First-principles data

## tetragonal Au₂BaGe₂ in P4/nmm, #129
r2SCAN results
cell volume V (10 atoms): 227.5 Å³